DFT results

Measurements on KZnF3 (Pm-3m) find a = 4.06 Å (E2_1 (perovskite type)).
Q: What does vdW-DF-cx give for perovskite KZnF3 (Pm-3m)?
A: The cell parameter a is 4.072 Å.

In experiments on unstrained InSe (rhombohedral, R3m), the density is 5.59 g/cm³. In experiments on unstrained InSe (γ-3R, R3m), a = 4, c = 24.946 Å (single crystal).
Q: What does r²SCAN+D3(BJ) give for gamma-InSe (ε_biax = +2.4% in the (0001) plane)?
A: The cell parameter a is 4.120 Å, the lattice parameter c is 24.83 Å, the ρ_calc is 5.290 g/cm3, the mean nearest-neighbour distance is 2.668 Å, the shortest In nearest-neighbour distance is 2.668 Å and the longest In bond length in the first coordination shell is 2.792 Å.

Q: What does HSE06 give for a substitutional Nb impurity at the Si site in α-cristobalite SiO2 (with 25% niobium)?
A: The cell parameter a is 5.266 Å, the lattice parameter c is 7.992 Å, the average of the 4 shortest interatomic distances from the doping site is 1.896 Å and the volumetric strain based on volume per atom is 20.95 %.

Q: What does HSE06 give for monoclinic Mg2ZnHgSe4 (Cm)?
A: The cell parameter a is 13.97 Å, the length of lattice vector b is 4.206 Å, the lattice parameter c is 7.256 Å, the ρ_calc is 4.990 g/cm3, the mean nearest-neighbour distance is 2.534 Å and the lattice angle β of the conventional cell is 100.1 deg.